Calculated properties

Calculations on GaSnON [Pca21] (at 300 K) with r²SCAN+rVV10 yield a median group speed of heat-carrying modes in the direction of poorest heat conduction of 1.6 km s⁻¹ and a κ-weighted median phonon lifetime for transport along the least conductive direction of 210 ps.